Computed values

Q: What does r²SCAN+rVV10 give for potassium calcium fluoride (Pnma)?
A: The net magnetic moment is 0.00 μB per formula unit.

Task: estimate the r²SCAN result for MoNCl (P21/m).
Answer: net magnetic moment 0.00 μB per formula unit